Computed values

crystal	symmetry	theory	net magnetic moment [μB per formula unit]
Mo3Ag2Si5	Pmmn	DFT (r2SCAN)	0.00
Zn3TiO5	Pca21	DFT (r2SCAN)	0.00
La2Ni12P7	P-3	DFT (PBE)	0.00
ThTe2I2	C2/m	r2SCAN+rVV10	0.00